rev-vdW-DF2 run on Cu2CrSe4 (Aem2) finished: cell volume = 593.6 Å³, number of atoms in the cell = 28
PBEsol run on CoMo4Ru3 (I4/mmm) finished: cell volume (Z = 2) = 222.4 Å³
r2SCAN+D3(BJ) run on NbRu7 (Fmm2) finished: cell volume = 442.1 Å³, number of atoms in the cell = 32
PW91 run on double perovskite Cs2AgInF6 (Fm-3m) finished: cell volume = 778.2 Å³, number of formula units Z = 4
r2SCAN run on AgLiO8Pr4 (Cmmm) finished: cell volume = 400.4 Å³, number of formula units Z = 2
HSE06 run on ordered In0.6Al0.4P0.6Sb0.4 (Cm) finished: cell volume (20 atoms) = 533.6 Å³
r2SCAN run on GeSiY (Cmcm) finished: cell volume (Z = 4) = 250.8 Å³
r2SCAN+rVV10 run on AuCeRbSe3 (Cmcm) finished: cell volume (Z = 4) = 677.0 Å³
PBEsol run on ClH2Y (P6/mmm) finished: cell volume (Z = 1) = 65.31 Å³
LDA run on AgMg2 (P63/mmc) finished: cell volume = 227.8 Å³, number of formula units Z = 4
PBE+D3 run on Cs2ClBr (P4/mmm) finished: cell volume = 196.1 Å³, number of formula units Z = 1
HSEsol run on Bi2O10Se3 (C2/c) finished: cell volume (60 atoms) = 883.2 Å³